Computed values

Within r2SCAN+U, K2CoF6 (Fm-3m) is found to have a site-averaged Co spin moment (incl. induced contributions) of 1 μ_B.
Within r2SCAN, B interstitial migration in zincblende GaAs (1- charge state) is found to have an E_mig for 3D diffusion of 0.90 eV.